orthorhombic LuMnSi (Pnma, #62), (001) slab
functional: DFT-r2SCAN
surface energy σ: 1.77 J m⁻²